Compound  Space group  Case  Method  Remark  Result
BiSiTe3  R-3  -  r2SCAN + SOC  The undoped crystal's own electrons and holes change the coefficient by 10 μV/K or more up to 10¹⁹ per cm³ at 600 K and up to 10¹⁹ at 900 K, and the second set's often at heavier doping and lower temperature too. Those values, of which some even have their sign reversed, hang on the gap, and on giving electrons and holes the same relaxation time. r2SCAN usually makes a gap too narrow. HSE06 gives these bands a gap of 0.39 eV  thermopower of the undoped material at 300 K assuming DOS-proportional scattering -380 μV K⁻¹; thermopower of the undoped material at 600 K assuming DOS-proportional scattering -214 μV K⁻¹; thermopower of the undoped material at 900 K assuming DOS-proportional scattering -136 μV K⁻¹
Mo2Rh2Pt  C2/c, No. 15  -  r2SCAN meta-GGA  -  reflectivity (450 nm) 65 %; reflectivity (550 nm) 65 %; reflectivity (633 nm) 65 %; reflectivity (650 nm) 65 %
CsVPS5  P-1  -  r2SCAN+rVV10  -  K/G 1.88; longitudinal wave velocity 2.69 km/s; transverse wave speed c_T 1.50 km/s; mean sound velocity v_m 1.67 km/s; T_Debye 168 K; minimum lattice thermal conductivity κ_min 0.36 W/m-K
Cs2MgNiBr6  R-3m  -  r2SCAN+U+rVV10  -  average Cs Bader charge 0.85 e; average Mg Bader charge 1.72 e; average Ni Bader charge 1.05 e; average Br Bader charge -0.74 e
ordered Sr3.5Ca0.5PdO6  R32, No. 155  for T = 600 K  r2SCAN meta-GGA  -  Λ_median of heat-carrying phonons 13 nm; median speed of heat-carrying phonons 3.0 km/s; median relaxation time of heat-carrying phonons 3.6 ps
ordered V2Sn0.5Ge0.5N  P-6m2, No. 187  -  r2SCAN meta-GGA  -  calculated energy band gap 0.00 eV
BaZn2Ga2  P4/nmm, No. 129  -  r2SCAN meta-GGA  -  compression modulus 53 GPa
Pt3Sn(111) on LiGaO2(010) (β-NaFeO2 structure)  -  -  r2SCAN+rVV10  this method failed a lab check: a work of adhesion's change between two substrates  work of separation (WoS) 1.52 J m-2; work of adhesion (capped at twice the metal surface energy) 1.52 J m-2; contact angle 96 °
Na3MnNp2N6  C2/m, No. 12  -  r2SCAN meta-GGA  -  calculated minimum direct energy gap 0.72 eV; calculated E_g (with SOC) 0.69 eV
Y5AsTe5  C2/m, No. 12  -  HSE06 hybrid DFT  -  calculated E_g (with SOC) 0.00 eV
TbGa(001) surface  Cmcm, No. 63  top layer TbGa, then TbGa  r2SCAN meta-GGA  -  perpendicular relaxation of the outermost terbium atoms away from the slab's central plane -0.08 Å; perpendicular relaxation of the outermost gallium atoms away from the slab's central plane -0.12 Å
GdZn3As3  P63/mmc, No. 194  -  r2SCAN meta-GGA  -  Curie–Weiss θ -11 K
SrAg4P2  R-3m, No. 166  -  r2SCAN meta-GGA  -  mean Bader basin volume V_Bader of Sr 18.7 Å³; mean Bader basin volume V_Bader of Ag 18.3 Å³; mean Bader basin volume V_Bader of P 23.6 Å³
Ti(0001)/single-layer MoTe2  -  -  r2SCAN+rVV10 with HSE06 band edges  this method failed a lab check: a barrier's change between two contacts, against spectra  electron Schottky barrier 0.641 eV; hole Schottky barrier 0.735 eV
Ca3Au/a-ZrO2 interface  -  -  r2SCAN meta-GGA  a learned potential made the glass; this method failed a lab check: effective work function on HfO₂  effective work function (EWF) 3.59 eV
Zn2VO3(PO4)  Cm, No. 8  free holes  r2SCAN + SOC  -  thermopower S with 1e+18 carriers/cm³ at 900 K 745 μV K⁻¹; thermopower S with 1e+19 carriers/cm³ at 900 K 546 μV K⁻¹; thermopower S with 1e+20 carriers/cm³ at 900 K 350 μV K⁻¹; thermopower S with 1e+21 carriers/cm³ at 900 K 171 μV K⁻¹
HCdOF  -  (010) surface slab, thickness t ≈ 11 Å (ordered-cell indices), Cl substitution at the outermost F sites  N12-SX  -  calculated minimum direct band gap 3.592 eV
CaMg2As2O8  P-3, No. 147  -  HSE06 hybrid DFT  doubtful  hole effective mass m_h* harmonically averaged over directions 7.261 mₑ
SrGa0.4Al3.6O7  C2/c  random alloy  r2SCAN meta-GGA  -  volume 13.2 Å3/atom
Rb3Tl7Bi4  C2/m, No. 12  -  r2SCAN+rVV10  -  formation energy per atom -0.23 eV/atom
Cmcm SrSn(010) on C2/c ZrMo2O8(001)  -  -  r2SCAN+rVV10  this method failed a lab check: work of separation  work of interfacial separation 1.38 J m-2
TbFeO3  Pnma, No. 62  -  HSE06 hybrid DFT  4f levels left out  calculated energy band gap 3.64 eV
SrSc2HfO6  P-3m1, No. 164  -  DFT (PBEsol)  -  compression modulus 151 GPa
K2Na3LiI6  C2/m  -  r2SCAN+rVV10  -  volume 35.2 Å3/atom